DFT results

## Y₈InS₄ (I4/m)
r2SCAN+rVV10 results
bulk modulus: 71 GPa

## CaMgP₂O₇ (P1̄), O interstitial
HSE06 results
transition level above valence band (+2/0): 0.78 eV
transition level below conduction band (+2/0): 6.44 eV
transition level above valence band (0/-1): 2.89 eV
transition level below conduction band (0/-1): 4.33 eV
transition level above valence band (-1/-2): 2.96 eV
transition level below conduction band (-1/-2): 4.26 eV

## CuGa₂AsTe₂ (I4̄m2), Ga vacancy defect, in the growth that favours it most
r2SCAN+rVV10 with HSE06 band edges results
remark: further charges may be stable
formation energy with Fermi level at valence band top (charge -2): 2.27 eV
formation energy with Fermi level at valence band top (charge -3): 2.78 eV

## Sc₂TiZn₆ (P6/mmm)
r2SCAN results
formation energy: -0.34 eV/atom

## K₄Cu₃Br₁₀ (I4/mmm)
HSE06 results
computed band gap: 0.00 eV

## Y₄ZrN₅ (I4/m)
r2SCAN results
volume: 14.0 Å³/atom

## CaNiCu (Cm)
r2SCAN results
interband ε2 (3 eV): 8.6
interband ε2 (5 eV): 4.4

## Dy₂OS₂ (Pnma), at 600 K
r2SCAN results
lattice thermal conductivity (a): 1.2 W/(m K)
lattice thermal conductivity (b): 3.5 W/(m K)
lattice thermal conductivity (c): 1.9 W/(m K)

## K2Sr(SeO4)2 (R-3m)
r2SCAN results
mean Bader charge (K): 0.89 e
mean Bader charge (Sr): 1.72 e
mean Bader charge (Se): 2.96 e
mean Bader charge (O): -1.18 e

## WTcIr₂ (Cmcm)
r2SCAN results
colour CIELAB (L*): 80
colour CIELAB (a*): 0.00
colour CIELAB (b*): -3
colour CIELAB (C*): 3

## InSbS₃ (Pnma), substitutional Sn impurity at the Sb site
HSE06 results
remark: further charges may be stable
transition level above valence band (+1/-1): 0.85 eV
transition level below conduction band (+1/-1): 1.29 eV

## RuGe₂ (C2/m)
r2SCAN results
formation energy: -0.23 eV/atom

## CsK2OCl (P4/mmm)
r2SCAN+rVV10 results
volume: 30.1 Å³/atom

## Ga₅P₃Se₂S (Pmm2), at 600 K
r2SCAN results
lattice thermal conductivity within one 100 nm grain (a): 6.7 W/(m K)
lattice thermal conductivity within one 100 nm grain (b): 2.9 W/(m K)
lattice thermal conductivity within one 100 nm grain (c): 3.5 W/(m K)

## RhPt₂Al₂ (Cmmm)
r2SCAN results
remark: elastically unstable
elastic constant (C11): 327 GPa
elastic constant (C12): 162 GPa
elastic constant (C13): 140 GPa
elastic constant (C22): 336 GPa
elastic constant (C23): 148 GPa
elastic constant (C33): 277 GPa

## AgMnCr₄S₈ (F4̄3m)
r2SCAN results
vibrational free energy (50 K): 42 meV/atom
vibrational free energy (100 K): 40 meV/atom
vibrational free energy (200 K): 27 meV/atom
vibrational free energy (298 K): 4 meV/atom
vibrational free energy (600 K): -107 meV/atom
vibrational free energy (1000 K): -313 meV/atom